CuInSeS (Cc), Se on S's site, in the growth that favours it most by r2SCAN with HSE06 band edges → formation energy with Fermi level in mid gap 0.01 eV
monoclinic PRuSe (P2_1/c), sulfur-on-selenium substitution, in the growth limit that most favours this defect by r2SCAN with HSE06 band edges → formation energy with Fermi level in mid gap 0.26 eV
rhombohedral BiSbTe3 (R3m), fluorine-on-tellurium substitution, under growth conditions most conducive to the defect, on the 3a site at (0, 0, 0.39) by r2SCAN+rVV10 with HSE06 band edges (remark: further charges may be stable) → formation energy with Fermi level in mid gap 1.09 eV
CdZnSe2 (Cm), Li on Zn's site, site 2a at 0.75 0 0.24, in the growth that favours it most by r2SCAN+rVV10 with HSE06 band edges → formation energy with Fermi level in mid gap 0.19 eV
cubic Au3Bi4Sm3 (I-43d), oxygen-on-bismuth substitution, in the growth limit that most favours this defect by r2SCAN+rVV10 with HSE06 band edges (remark: further charges may be stable) → formation energy with Fermi level in mid gap 3.84 eV
cubic Au3Bi4La3 (I-43d), gold self-interstitial, in the growth limit that most favours this defect by r2SCAN+rVV10 with HSE06 band edges → formation energy with Fermi level in mid gap 0.62 eV
monoclinic yttrium pentaphosphate (YP5O14) (C2/c), missing yttrium atom, Wyckoff 4e, fractional coordinates (0, 0.47, 0.25), defect formation energy minimized over allowed chemical potentials by r2SCAN with HSE06 band edges → formation energy with Fermi level in mid gap 2.55 eV
monoclinic Cu3Ga3Se2Te4 (C2), magnesium-on-gallium substitution, 4c position, (x, y, z) = (0.04, 0.5, 0.79), growth chemical potentials minimizing the defect's E_form by r2SCAN+rVV10 with HSE06 band edges → formation energy with Fermi level in mid gap 0.27 eV
orthorhombic In2P4Sr3 (Pnnm), interstitial hydrogen, in the growth limit that most favours this defect by r2SCAN+rVV10 with HSE06 band edges → formation energy with Fermi level in mid gap 1.04 eV
zinc blende aluminium phosphide (F-43m), magnesium-on-aluminum substitution, in the growth limit that most favours this defect by r2SCAN with HSE06 band edges (remark: further charges may be stable) → formation energy with Fermi level in mid gap 0.83 eV
tetragonal Ag2MgS4Si (I-4), aluminum-on-magnesium substitution, in the growth limit that most favours this defect by r2SCAN with HSE06 band edges (remark: further charges may be stable) → formation energy with Fermi level in mid gap 0.64 eV
monoclinic Ag2Ga2S3Se (C2), nitrogen-on-selenium substitution, in the growth limit that most favours this defect by r2SCAN with HSE06 band edges → formation energy with Fermi level in mid gap 2.49 eV